Simulation summary

## Sr$_5$Ru$_3$ (I4/mcm)
r2SCAN results
magnetic moment: 3.57 μB/formula unit

## Lu$_6$Te$_2$S (P2$_1$/c)
r2SCAN results
net magnetic moment: 0.00 μB per formula unit

## K$_3$MgCuBiO$_6$ (C2)
HSE06 results
remark: another spin order may be lower
net magnetic moment: 1.00 μB/formula unit

## RbLi7Mn2O6 (C2/m)
r2SCAN results
total spin moment: 0.00 μB/formula unit

## LiCu2O2 (Pnma)
r2SCAN+rVV10 results
magnetic moment: 0.00 μB per formula unit

## CdHfTa$_2$O$_8$ (C2/c)
HSE06 results
total spin moment per formula unit: 0.00 μB

## SiAs$_4$S$_7$ (P$\bar{3}$m1)
HSE06+D3 results
magnetic moment: 0.00 μB/formula unit

## Sr2CuFeO3S (P4/nmm)
PBEsol results
remark: doubtful: a reported test of magnetic order or of stability may not show what is said of it; other calculations of this phase find no net moment
total spin moment per formula unit: 4.25 μB